Computed values

Crystal  Symmetry  System  Theory  Result
triclinic Ba₂CoF₆  P1̄  -  r²SCAN+U  ΔE_hull 2 meV/atom; volumetric mass density 5.46 g/cm³
cubic Fe₂AlGe  Fm3̄m  -  r²SCAN+SOC  orbital magnetic moment of iron with spins along the a axis 0.035 μB
tetragonal FeRh₂Cu  P4/mmm  -  r2SCAN  elastic modulus c11 270 GPa; elastic modulus c12 197 GPa; elastic modulus c13 179 GPa; elastic modulus c33 244 GPa; elastic modulus c44 120 GPa; elastic modulus c66 131 GPa
rutile SnO2  P42/mnm  interstitial Li  r²SCAN with HSE06 band edges  donor ionization energy (0/+1) 0.02 eV
hexagonal ReIr₃  P6₃/mmc  -  r2SCAN  plasma energy ħω_p 5.68 eV; rms band velocity at the Fermi level 4.43 ×10⁵ m/s; ρ_0 × λ 7.59 ×10⁻¹⁶ Ω m²; lowest Drude plasma frequency 5.43 eV; largest intraband plasma frequency 5.80 eV; resistivity × MFP along the best axis 7.03 ×10⁻¹⁶ Ω m²
tetragonal LaTiPt₂Zn  I4̄m2  -  r2SCAN  d_NN(Pt–Zn) 2.60 Å; d_NN(Ti–Pt) 2.60 Å; d_NN(La–Pt) 3.19 Å
trigonal KCaBiBr₆  P3̄1c  -  r²SCAN+rVV10  energy spacing of the two uppermost valence bands 0.00 eV
ordered GaTe₀.₅Se₀.₅  -  2D sheet, bilayer, 180° twist, Se on top of Te  HSEsol  calculated energy gap 1.67 eV